DFT results

We ran r2SCAN meta-GGA on KLiF2 (space group Pna21) and found that its unit cell volume is 223.7 Å³ and its number of formula units Z is 4. When orthorhombic Ca2FeN2 (space group Ibam, #72) is calculated with r2SCAN meta-GGA, the conventional cell volume (20 atoms) is 280.4 Å³. We ran r2SCAN meta-GGA on rhombohedral CaSiO3 (space group R-3c, #167) and found that its conventional cell volume (hexagonal axes) is 414.4 Å³, its number of formula units Z is 6 and its volume per atom is 13.81 Å³. We ran r²SCAN+rVV10 on Hg3(BH4)2Te2 (space group C2) and found that its conventional cell volume is 1879 Å³ and its number of atoms in the cell is 120. We ran PET-OMat-S (machine-learned potential) on tetragonal Zr4FeCu3 (space group P4/mmm, #123) and found that its unit cell volume (Z = 1) is 136.6 Å³. When orthorhombic Mo7Si3 (space group Cmmm, #65) is calculated with r2SCAN meta-GGA, the unit cell volume is 866.4 Å³, the number of formula units Z is 6 and the volume per atom is 14.44 Å³. We ran r²SCAN+rVV10 on monoclinic CoSiTe4 (space group P2_1, #4) and found that its volume of the conventional unit cell is 1902 Å³ and its number of formula units Z is 12. We ran DFT (PBEsol) on chiolite Na5Al3F14 and found that its volume of the conventional unit cell (44 atoms) is 513.9 Å³. We ran MACE-MPA-0 (machine-learned potential) on Ca3GeS (space group Imma) and found that its unit cell volume (20 atoms) is 575.2 Å³ and its volume per atom is 28.76 Å³. When cubic HfRh (space group Pm-3m, #221) is calculated with HSE06 hybrid DFT, the conventional cell volume (Z = 1) is 34.52 Å³. We ran HSE06 hybrid DFT on orthorhombic Nb3BC3 (space group Imm2, #44) and found that its unit cell volume (Z = 2) is 145.9 Å³. We ran MACE-MPA-0 (machine-learned potential) on Mn4N (space group P-43m) and found that its unit cell volume is 56.31 Å³, its number of formula units Z is 1 and its volume per atom is 11.26 Å³. When RbKMnF4 (space group I4mm) is calculated with r²SCAN+U, the unit cell volume (Z = 2) is 239.7 Å³. When cubic RbS4I (space group F-43m, #216) is calculated with DFT (PBE), the volume of the unit cell is 922.3 Å³ and the number of formula units Z is 4. When chalcopyrite AgGaTe2 is calculated with r2SCAN meta-GGA, the cell volume is 491.4 Å³ and the number of atoms in the cell is 16. We ran DFT (PBE) on MgGeN2 (space group P3m1) and found that its volume of the unit cell is 49.24 Å³ and its number of atoms in the cell is 4.